DFT results

Crystal  Space group  Method  Highest polar LO phonon frequency [cm-1]
IrSbSe4  #12  r²SCAN and r²SCAN+rVV10  243
BaCu2ZrS4  #23  r2SCAN meta-GGA  388
C16H14FeN6S4  P-1  r²SCAN+rVV10 and HSE06  3347
Sc2Te3  #11  r²SCAN and r²SCAN+rVV10  273